Task: estimate the DFT-PBEsol result for AuPbAs in P213, #198.
Answer: unit cell volume 278.9 Å³ and number of formula units Z 4

Q: What does DFT-PBEsol give for A15 Zr3Sn in Pm-3n?
A: The unit cell volume (Z = 2) is 172.3 Å³ and the volume per atom is 21.54 Å³.

Q: What does rVV10 give for Bi2InSbTe6 in Cm?
A: The unit cell volume is 697.3 Å³, the number of atoms in the cell is 20 and the volume per atom is 34.86 Å³.

Q: What does DFT (r2SCAN) give for Ti4CrTc5 in P4/mmm, #123?
A: The unit cell volume is 143.8 Å³ and the number of atoms in the cell is 10.

Q: What does DFT-PBEsol give for rock-salt LaTe in Fm-3m, #225?
A: The unit cell volume (8 atoms) is 260.9 Å³.

Q: What does DFT (r2SCAN) give for rock-salt MgS in Fm-3m, #225?
A: The unit cell volume is 140.0 Å³, the number of formula units Z is 4 and the volume per atom is 17.50 Å³.

Q: What does DFT-PBEsol give for CaSrNF in R3m?
A: The unit cell volume (hexagonal axes, Z = 3) is 208.0 Å³.

Q: What does r2SCAN+D4 give for SiTe in R-3m, #166?
A: The unit cell volume (hexagonal axes, Z = 6) is 312.1 Å³.

Q: What does r2SCAN+rVV10 give for MgInAlTe4 in I-4?
A: The unit cell volume is 468.0 Å³ and the number of formula units Z is 2.

Q: What does DFT-PBEsol give for InAl2SbAs2 in Imm2, #44?
A: The unit cell volume is 317.3 Å³ and the number of atoms in the cell is 12.

Q: What does DFT (r2SCAN) give for Li7Rh in I41/amd, #141?
A: The unit cell volume is 522.2 Å³ and the number of atoms in the cell is 32.

Task: estimate the r2SCAN+rVV10 result for AgMgGaSe3 in Cm, #8.
Answer: unit cell volume 301.0 Å³, number of atoms in the cell 12 and volume per atom 25.08 Å³